1. InAl₂S₃ (C2/m, monoclinic): r2SCAN+D3(BJ) avg. NN distance at the S site (3 neighbors) 2.397 Å
2. AgCu₃O₄ (P4₂/m, tetragonal): r2SCAN second-order elastic constant C11 155 GPa, second-order elastic constant C12 141 GPa, second-order elastic constant C13 90.5 GPa, second-order elastic constant C33 326 GPa, second-order elastic constant C44 12.9 GPa, second-order elastic constant C66 9.8 GPa